{"formula": "Ba3Ge2B6O16", "sg": "No. 2", "xc": "DFT (r2SCAN)", "Ba root mean square displacement (1D RMSD) at 0 K [angstrom]": 0.038, "Ge root mean square displacement (1D RMSD) at 0 K [angstrom]": 0.035, "B root mean square displacement (1D RMSD) at 0 K [angstrom]": 0.052, "O root mean square displacement (1D RMSD) at 0 K [angstrom]": 0.058}
{"formula": "D022 TaPd3", "sg": "No. 139", "case": "uniaxial [100] strain of +3.6%, laterally clamped", "xc": "DFT (PBEsol)", "lowest zone-center optical phonon frequency (negative if imaginary) [cm-1]": 110.0}